formula & space group & case & functional & result \\
\hline
HfPdNiAl & P-6m2 & - & DFT (LDA) & density of states within about 0.2 eV of the Fermi level 0.601 states/eV per atom \\
MnPSe$_{4}$ & C2/m, #12 & - & DFT (PBEsol) & net moment 0.37 μB per atom \\
TlZnSnCl5 & C2/c & - & r²SCAN+rVV10 & band centre from the valence band top (filled shells, Sn 5s) -4.61 eV; electrons per atom (filled shells, Sn 5p) 1.3; electrons per atom (filled shells, Cl 3p) 5.5; band centre from the valence band top (filled shells, Cl 3p) -2.81 eV \\
Zr$_{6}$RhSb$_{2}$ & P$\bar{6}$2m, #189 & - & DFT (r2SCAN) & electrons per atom (filled shells, Zr 4d) 3.1; band centre from the Fermi level (filled shells, Zr 4d) -1.74 eV; electrons per atom (filled shells, Rh 4d) 8.2; band centre from the Fermi level (filled shells, Rh 4d) -3.22 eV; electrons per atom (filled shells, Sb 5s) 1.5; band centre from the Fermi level (filled shells, Sb 5s) -10.21 eV \\
CsB$_{4}$C$_{2}$N$_{3}$ & C2/c, #15 & - & hybrid DFT (HSE06) & computed band gap 2.35 eV \\
LiY$_{2}$PtO$_{6}$ & P2$_{1}$/c, #14 & - & DFT (r2SCAN) & electron mass (along b) 2.6 m_e; electron mass (at 11° from the normal to the ab plane) 3.1 m_e; electron mass (at 11° from a) 6.6 m_e \\
Mg2Au3Zn2 & Cmmm & - & DFT (r2SCAN) & reflectance (450 nm) 81 %; reflectance (550 nm) 80 %; reflectance (633 nm) 79 %; reflectance (650 nm) 78 % \\
ScRhSb & F$\bar{4}$3m, #216 & - & DFT (r2SCAN) & unscreened plasma energy of free electrons 4.38 eV; lowest plasmon 1.33 eV; width of clear window above plasmon 0.20 eV; sunlight absorbed by an opaque piece 56 %; daylight through a 10 nm film 40 %; mean interband ε2 from 800 to 2500 nm 3.0 \\
Zr$_{3}$Ru$_{4}$Sn & R$\bar{3}$m, #166 & - & hybrid DFT (HSE06) & computed least direct gap 0.49 eV; computed band gap with spin-orbit coupling 0.47 eV; computed least direct gap with spin-orbit coupling 0.47 eV \\
(001)-oriented Na$_{2}$CrO$_{4}$·4H$_{2}$O surface & P2$_{1}$/c, #14 & H termination above half a plane of Na and O, from the bulk band edges & hybrid DFT (HSE06) & surface ionization energy 7.86 eV \\
Au$_{9}$Zn$_{4}$ & I4/m, #87 & - & DFT (r2SCAN) & colour CIELAB (L*) 86; colour CIELAB (a*) 3; colour CIELAB (b*) 8; colour CIELAB (C*) 8 \\
LiMgVF6 & P42nm & - & r²SCAN+U & energy above hull 0.0 meV/atom; density 3.36 g/cm³ \\